Computed values

* AgCu2In5 (No. 8): HSE06 volume of the conventional unit cell 334.3 Å³, number of formula units Z 2
* Ac6PtI10 (No. 2): r²SCAN+rVV10 unit cell volume (Z = 1) 778.6 Å³, volume per atom 45.80 Å³
* SnGe5 (No. 115): HISS cell volume 291.3 Å³, number of atoms in the cell 12
* Zn2GeSiN4 (Pc): WC volume of the unit cell (16 atoms) 174.6 Å³, volume per atom 10.91 Å³